Simulation summary

Q: What does DFT-PBE give for GaAl2In3N6 in Cm?
A: The unit-cell volume (Z = 2) is 320.1 Å³.